DFT results

[r²SCAN] trigonal CaCdZnSb2 (P3m1): total magnetic moment = 0.00 μB/formula unit